{"formula": "r-BN", "case": "(0001) biaxial strain, ε = +1.5%", "xc": "PBEsol on HSE06 bands + spin-orbit coupling", "electron mobility μ_⊥ (perpendicular to the strained plane, T = 300 K) [cm²/Vs]": 171.4, "orientation-averaged mobility of holes at 300 K [cm²/Vs]": 127.9, "300 K average hole mobility in the plane of the applied strain [cm²/Vs]": 178.1, "hole mobility perpendicular to the strained plane at 300 K [cm²/Vs]": 27.43, "experiment": "BN (zincblende, F-43m): electron mobility 200 cm²/(V s) (n-type, highest achieved, donor density 6e16 cm-3); unstrained BN (cubic, F-43m): hole mobility 500 cm²/(V s) (300 K)"}